First-principles data

crystal  space group  theory  remark  result
MnFeSe2  P42/nmc  r2SCAN+rVV10  the magnetic order is undecided  magnetic moment 0.00 μB/formula unit
B2 YbRh  -  r2SCAN+rVV10  -  net moment 0.59 μB/formula unit
Gd2FeSbO7  Imma  r2SCAN+U  the magnetic order is undecided  total magnetic moment per formula unit 0.00 μB
LaCdAl  Imma  PBE  -  total spin moment 0.00 μB per formula unit
Ru2CoAg  Pmmm  LAK  another spin order may be lower  net magnetic moment 5.56 μB/formula unit
Bi2TeS2  R3m  r2SCAN+D4  -  net moment 0.00 μB/formula unit
LiIrF6  R-3m  LDA  another spin order may be lower  net moment 2.0 μB per formula unit
Ba2HgTaO6  Fm-3m  r2SCAN+rVV10  -  magnetic moment per formula unit 0.00 μB
Hf2WTiO8  C222  LDA  another spin order may be lower  net moment per formula unit 1.46 μB
CoNiInSb  Pmma  PBEsol+SOC  another spin order may be lower  total spin moment 0.76 μB/formula unit
BiAuO2  C2/c  r2SCAN  -  total magnetic moment 0.00 μB per formula unit
TlAl7Cr7SnSb8O48  C2  r2SCAN+U  the magnetic order is undecided  net magnetic moment 14.00 μB/formula unit